Simulation summary

formula, space group, system, theory, remark, result, experiment
Pu2Rh3Al, R-3m, -, DFT-r2SCAN, -, electronic DOS at the Fermi energy 0.64 per eV per atom, -
rock-salt mercuric selenide, -, -, OFR2, -, ΔHf -0.13 eV atom⁻¹, "HgSe (α, F-43m): formation enthalpy -0.311 eV/atom (298.15 K, third-law evaluation, gas flow vapour pressure)"
HgI2Cl8, No. 15, -, r²SCAN+rVV10, -, theoretical band gap 2.30 eV, -
MoClI3, No. 186, lattice fixed to that of HfClI3, PBEsol+DMFT, -, largest screened d-shell local moment in the paramagnetic phase 1.821 Bohr magnetons; largest equal-time local magnetic moment of any d shell 2.294 Bohr magnetons, -
CrLa3N5, No. 140, -, DFT-r2SCAN, has imaginary modes; without LO-TO splitting, highest phonon wavenumber at q = 0 (without LO–TO splitting) 890 cm^-1, -
amorphous Al0.73Si0.27O0.702N0.622, -, -, r²SCAN+rVV10, a learned potential made the glass, density ρ 3.097 g/cc; modulus of elasticity in tension 195.969 GPa; average cation CN 4.266; mean bond length 1.815 angstrom; E_form -2.208 eV atom⁻¹, -
AlMn4Ti5, No. 123, -, DFT-r2SCAN, -, B0 105 GPa, -
NbSi2C3, No. 156, -, DFT (LDA), -, density of states N(E) averaged over approximately EF ± 0.4 eV 0.237 states/eV per atom, -
Ag5Zr, No. 123, -, MACE-MPA-0 (machine-learned potential), -, volume 18.8 Å^3/atom, -
Heusler TiRu2Ga, Fm-3m, -, DFT (LDA), -, volume 13.4 Å^3/atom, -
Ir2CoScB, No. 123, Mössbauer hyperfine parameters of 193Ir, DFT-r2SCAN, -, chemical isomer shift of Ir relative to iridium metal 0.21 mm/s, -
Bi5Y4Ca, No. 71, -, r²SCAN+rVV10, -, mean Bader atomic volume of calcium 14.9 Å³; mean Bader atomic volume of yttrium 17.6 Å³; mean Bader atomic volume of bismuth 46.1 Å³, -
orthorhombic Fe3B, Pnma, (011) surface, RPBE, -, Ead of H using RPBE -0.62 eV; Ead of S using RPBE -1.80 eV; RPBE adsorption energy of H relative to that of S 1.18 eV, -
YbNdSe3, No. 63, -, r²SCAN+rVV10, -, ΔHf -2.06 eV atom⁻¹, -
ZrTi2C3, No. 71, -, PET-OMat-S (machine-learned potential), -, volume 11.2 Å^3/atom, -
PdSrBa, No. 74, -, DFT-r2SCAN, -, ωp 2.22 eV; square root of the mean-square Fermi velocity 3.77 ×10⁵ m/s; product of electrical resistivity ρ and carrier mean free path λ 40.4 ×10⁻¹⁶ Ω m²; minimum plasma frequency 2.07 eV; ħω_p (max) 2.43 eV; resistivity × MFP along the best axis 33.8 ×10⁻¹⁶ Ω m², -
VMgF5, No. 14, -, r²SCAN+U, -, total magnetic moment per atom 0.29 μ_B/atom, -
C13H11Br2N2Sb, Cm, +2% biaxial strain in the (001) plane, DFT-PBEsol, doubtful, harmonic average of the effective mass of holes over crystal directions 8.851 m0, -
Ni2Ga2Ge, P-3m1, -, DFT-r2SCAN, -, abs(CQ) for Ga 24.1 MHz; highest nuclear quadrupole resonance frequency of gallium 12.0 MHz; Ge-site Vzz 14.3 ×10²¹ V/m²; quadrupole asymmetry parameter for germanium 0.00; abs(CQ) for Ge 67.8 MHz; highest nuclear quadrupole resonance frequency of germanium 11.3 MHz, -
AlRhNiZr, No. 216, -, DFT-r2SCAN, -, color coordinate L* 70; redness (a*) 3; b* value -4; chroma C* 5, -
AcBaRb2F8, No. 119, -, DFT-r2SCAN, -, Ac–F nearest-neighbor distance 2.51 angstrom; Ba–F nearest-neighbor distance 2.67 angstrom; Rb–F nearest-neighbor distance 2.85 angstrom, -
ZnIr4Zr2Sc, No. 166, -, DFT-r2SCAN, -, Re εr at 633 nm wavelength 2.4; imaginary part of the relative permittivity at 633 nm 15, -
GaGeO3, P-31m, -, DFT-r2SCAN, -, density ρ 5.05 g/cc; energy relative to competing phases 46 meV per atom; atomization energy per atom 4.82 eV atom⁻¹, -
GaIn2Tl3I6, No. 12, -, r²SCAN+rVV10, -, volume 40.3 Å^3/atom, -
Fe2(PO4)3, R-3c, -, r²SCAN+U, -, logarithmic volume derivative of the magnetic moment 0.03; bulk modulus under hydrostatic loading 81.6 GPa, -
SbAs3Te6, P21/m, "As vacancy, site 2e at 0.58 0.25 0.63, in the growth that favours it most", r²SCAN+rVV10 with HSE06 band edges, -, formation energy ΔEf with the Fermi level at the center of the bandgap 0.44 eV, -
Ba2HfP2N6, R-3m, -, DFT-r2SCAN, -, Ba-site Vzz 12.6 ×10²¹ V/m²; quadrupole asymmetry parameter for barium 0.00; abs(CQ) for Ba 71.8 MHz; highest nuclear quadrupole resonance frequency of barium 35.9 MHz; Hf-site Vzz -3.03 ×10²¹ V/m²; quadrupole asymmetry parameter for hafnium 0.00, -
copper(II) tungstate, No. 2, calculated at 300 K, DFT-r2SCAN, -, median mean free path of heat carriers 39 nm; κ-weighted median phonon speed 2.6 km s⁻¹; median lifetime of heat-carrying phonons 13 ps, -
NbGd3O7(010), No. 2, "terminated by a half layer of O, with 2 O, O, Gd2Nb2, O, 2 O, 2 O and 2 O beneath, from the bulk band edges", DFT-HSE06, -, surface ionisation energy 7.33 eV, -
TbDyO2(CN2), P3m1, -, DFT-HSE06, 4f levels left out, theoretical minimum direct band gap 5.17 eV, -
Hf2SrBaO6(001), No. 121, "Hf2O4-terminated, with BaSrO2 beneath, from the bulk band edges", DFT-r2SCAN, -, surface ionisation energy 5.79 eV, -
Mg4CsSbP2, No. 123, -, r²SCAN+rVV10, -, ΔHf -0.71 eV atom⁻¹, -